Calculated properties

compound, symmetry, case, theory, remark, result
VPd2NiGe2, P21/m, "(100) surface, 12.4 Å film", r2SCAN+rVV10, -, electron work function 4.68 eV
trigonal MgInGaF6, P312, at 300 K, DFT (r2SCAN), -, heat-carrier mean free path (median) 1.9 nm; median group velocity of heat-carrying phonons 1.7 km s⁻¹; median heat-carrier lifetime 1.1 ps
Mg6SeS5, C2/m, "Cl on S's site, site 4g at 0 0.33 0, in the growth that favours it most", r2SCAN with HSE06 band edges, -, formation energy at the VBM for charge state +1 -2.35 eV; formation energy at the VBM for charge state 0 1.17 eV
tetragonal CuPt, P4/mmm, -, DFT (r2SCAN), -, softest optical mode frequency at q = 0 (negative if unstable) 161.5 cm^-1
monoclinic TiNb2(110), P2_1/m, -, r2SCAN+rVV10, -, electron work function 4.34 eV
tetragonal Pr4O4(AsO4)Br, P4_2/m, -, r2SCAN shifted to the HSE06 gap, -, long-wavelength limit of the optical refractive index n_∞ 1.93; high-frequency dielectric constant ε_∞ 3.74; real part of the complex refractive index at 589 nm 1.97; long-wavelength Δn 0.038; Δn(589 nm) 0.041; Abbe no. 41
rhombohedral Bi3InSe6, R3m, -, r2SCAN + spin-orbit coupling, "The undoped crystal's own electrons and holes change the coefficient by 10 μV/K or more up to 10¹⁸ per cm³ at 300 K, up to 10¹⁹ at 600 K and up to 10²⁰ at 900 K, and the second set's often at heavier doping and lower temperature too. Those values, of which some even have their sign reversed, hang on the gap, and on giving electrons and holes the same relaxation time. r2SCAN usually makes a gap too narrow. HSE06 gives these bands a gap of 0.29 eV", intrinsic Seebeck coefficient at 300 K with DOS scattering -242 μV/K; intrinsic Seebeck coefficient at 600 K with DOS scattering -181 μV/K; intrinsic Seebeck coefficient at 900 K with DOS scattering -155 μV/K
monoclinic Tl2RuW3O12, C2/m, -, r2SCAN shifted to the HSE06 gap, -, index of refraction for b-polarized light (589 nm) 2.46; refractive index for 589 nm light polarised at an angle of 46° to the a-axis 2.53; refractive index n for 589 nm light polarised at 11° to the c axis 2.80
monoclinic Ba2Pd6CuGe, C2/m, -, DFT (r2SCAN), -, mean atoms-in-molecules (AIM) basin volume for Ba 25.8 Å^3; mean atoms-in-molecules (AIM) basin volume for Pd 21.5 Å^3; mean atoms-in-molecules (AIM) basin volume for Cu 16.2 Å^3; mean atoms-in-molecules (AIM) basin volume for Ge 16.8 Å^3
tetragonal MnNi8, I4/mmm, -, DFT (r2SCAN), -, D(E_F) 0.82 per eV per atom
hexagonal yttrium fluoroselenide, P6_3/mmc, -, DFT (r2SCAN), -, "in-plane (ab) hole effective mass 0.55 m_e; m*_h,∥c 2.1 m_e"
CsCl-type GdCu(110), -, 9.7 Å film, optPBE-vdW, doubtful: it includes the strain energy of another functional's geometry, surface energy σ 1.03 J/m2
rhombohedral RhBO3, R-3c, CB electrons, r2SCAN + spin-orbit coupling, "The undoped crystal's own electrons and holes change the coefficient by 10 μV/K or more up to 10¹⁸ per cm³ at 900 K, and the second set's often at heavier doping and lower temperature too. Those values hang on the gap, and on giving electrons and holes the same relaxation time. r2SCAN usually makes a gap too narrow. HSE06 gives these bands a gap of 3.13 eV", absolute Seebeck coefficient S(T = 900 K) at doping level N = 1e+18 cm⁻³ -837 μV/K; absolute Seebeck coefficient S(T = 900 K) at doping level N = 1e+19 cm⁻³ -653 μV/K; absolute Seebeck coefficient S(T = 900 K) at doping level N = 1e+20 cm⁻³ -455 μV/K; absolute Seebeck coefficient S(T = 900 K) at doping level N = 1e+21 cm⁻³ -259 μV/K
rhombohedral As2Te2Se, R-3m, -, HSE06 + spin-orbit coupling, -, "S_a (undoped, 600 K) -245 μV/K; S_a (undoped, 900 K) -157 μV/K; intrinsic Seebeck coefficient along the c axis at 600 K 338 μV/K; intrinsic Seebeck coefficient along the c axis at 900 K 186 μV/K"
tetragonal Lu3Ru2Al, P4/mmm, -, mBEEF, -, "near-Fermi-level density of states (DOS, window half-width ≈ 0.2 eV) 0.527 states/eV per atom"
AcRhTeO6, P312, -, hybrid DFT (HSE06), -, computed band gap 3.77 eV